Formula  Symmetry  Method  Cell volume [Å³]  Number of formula units Z
SrNiH3  Cmcm  DFT-r2SCAN  232.4  4